Calculated properties

compound, symmetry, method, size of the largest magnetic moment inside any iron atomic sphere [μ_B], size of the largest magnetic moment inside any nickel atomic sphere [μ_B]
orthorhombic CaNiFeO9P2, "Pnma, orthorhombic", HSE06, 3.38, 1.73